Computed values

Ca<sub>5</sub>Ti<sub>2</sub>N<sub>6</sub> in P-1; r2SCAN; hole mass (at 12° from [1−1−1]): 2.2 m_e; hole mass (at 20° from the normal to the bc plane): 4.4 m_e; hole mass (at 18° from [01−1]): 8.5 m_e
inverse spinel MgGa2O4 in Imma, electrons; r²SCAN+SOC; highest power factor over relaxation time (300 K): 2.2 ×10¹⁰ W/(m K² s); highest power factor over relaxation time (600 K): 6.1 ×10¹⁰ W/(m K² s); highest power factor over relaxation time (900 K): 11 ×10¹⁰ W/(m K² s)
EuNiGe3 in I4mm; r2SCAN; resistivity times mean free path along worst axis: 33.7 ×10⁻¹⁶ Ω m²
Sr<sub>4</sub>Te<sub>3</sub> in R-3m, at 0.5 GPa; PET-OMat-S+D3(BJ) (machine-learned potential); lowest optical phonon at the zone centre (negative if imaginary): 40.41 cm⁻¹
Pt2CoNiAl4 in P4mm; AM05; density of states within about 0.2 eV of the Fermi level: 0.516 states/eV per atom
SnSbSe<sub>3</sub> in R3m; r²SCAN+rVV10; nearest neighbours (Sn–Se): 2.75 Å; nearest neighbours (Sb–Se): 2.79 Å
half-Heusler DyNiBi, free carriers (electrons); r²SCAN+SOC (remark: The undoped crystal's own electrons and holes change the coefficient by 10 μV/K or more up to 10¹⁸ per cm³ at 300 K, up to 10¹⁹ at 600 K and up to 10²⁰ at 900 K, and the second set's often at heavier doping and lower temperature too. Those values hang on the gap, and on giving electrons and holes the same relaxation time. In the DFT code and without spin-orbit coupling, HSE06 gives these bands a gap of 0.31 eV); Seebeck coefficient at 600 K (doping 1e+18 per cm³): -15 μV/K; Seebeck coefficient at 600 K (doping 1e+19 per cm³): -174 μV/K; Seebeck coefficient at 600 K (doping 1e+20 per cm³): -281 μV/K; Seebeck coefficient at 600 K (doping 1e+21 per cm³): -108 μV/K
YSc<sub>2</sub>ZrSb<sub>2</sub> in I4mm; PBEsol; bulk modulus: 86 GPa